According to r2SCAN+rVV10 shifted to the HSE06 gap, LaY2ScSe6 (space group R3, No. 146) has a n(E ⊥ c) at 589 nm of 2.78 and a c-axis refractive index at 589 nm of 2.77.

At the r2SCAN+rVV10 shifted to the HSE06 gap level, Rb2Cd2Te2Se (space group C2/m, No. 12) shows a n(589 nm) at 14° from c of 2.49, a refractive index n at 18° from [100] (λ = 589 nm) of 2.65 and a refractive index nb at 589 nm of 2.70.